Calculated properties

Calculations on Ba7Sr8Ge(O2)16 [P1] with DFT (r2SCAN) yield a unit-cell volume of 751.2 Å³ and a number of atoms in the cell of 48.

Calculations on full-Heusler InHfRh<sub>2</sub> with DFT (r2SCAN) yield a unit-cell volume of 267.0 Å³, a number of formula units Z of 4 and a volume per atom of 16.69 Å³.